{"compound": "Y4In3Ga", "space_group": "Pmm2", "method": "r2SCAN", "nearest neighbours (In–Ga) [Å]": 2.78, "nearest neighbours (In–In) [Å]": 2.87, "nearest neighbours (Y–Ga) [Å]": 3.07, "nearest neighbours (Y–In) [Å]": 3.17}
{"compound": "Cl1 O1 Sc1", "system": "iodine dopant on a chlorine site (ICl) in a sheet, sublattice concentration 1/8", "method": "HISS", "remark": "doubtful", "ionization potential [eV]": 8.2}
{"compound": "SrGdCuTe2S", "space_group": "Cmcm", "method": "r²SCAN+rVV10", "sizes of spin moments (with spin-orbit coupling, Gd) [μB]": 6.95}
{"compound": "Ni2 Pd3", "space_group": "C2/c", "method": "r2SCAN", "calculated band gap [eV]": 0.0}